Computed values

TaSnGaS5 (P1) / r²SCAN+rVV10 / cell volume V 708.8 Å³ / number of formula units Z 4
BiCu3S4 (P-43m) / r²SCAN / unit cell volume (Z = 1) 161.9 Å³ / volume per atom 20.23 Å³
GaInO3 (R-3) / HSE06 / conventional cell volume (hexagonal axes, Z = 6) 332.7 Å³ / volume per atom 11.09 Å³
molybdenum mononitride (P63/mmc) / PET-OMat-S (machine-learned potential) / unit cell volume (Z = 4) 80.72 Å³
Mn6ZnGe6 (P6/mmm) / r²SCAN / volume of the unit cell (13 atoms) 187.8 Å³
NpYSb2 (P4/mmm) / r²SCAN / unit-cell volume (4 atoms) 124.0 Å³
PrFe4P12 (Im-3) / r²SCAN, at 300 K with vibrations / unit-cell volume (Z = 2) 478.7 Å³
PbCdSn2Se4 (Pmmm) / PBEsol / volume of the unit cell (Z = 1) 206.6 Å³
Ir2Sc2B (P4/mbm) / r²SCAN / conventional cell volume 298.0 Å³ / number of atoms in the cell 20 / volume per atom 14.90 Å³
Si3GeO8 (P3) / PBEsol / unit-cell volume 188.0 Å³ / number of formula units Z 1
PbCd3Se2S2 (Pmm2) / PET-OMat-S (machine-learned potential) / cell volume (Z = 1) 243.0 Å³
Mg2CdZn2O5 (R-3m) / PET-MAD-S 1.6 (machine-learned potential) / cell volume (hexagonal axes) 305.8 Å³ / number of atoms in the cell 30 / volume per atom 10.19 Å³
IrAgK2Cl6 (P-3m1) / PBEsol / unit cell volume (10 atoms) 269.8 Å³
CsAgAsCl6 (C2) / PBEsol / conventional cell volume (Z = 2) 586.0 Å³
ZnBaSi (P63/mmc) / r²SCAN / cell volume (6 atoms) 161.2 Å³
FeLiSiO4 (Pc) / r²SCAN+U / volume of the unit cell 166.0 Å³ / number of atoms in the cell 14 / volume per atom 11.86 Å³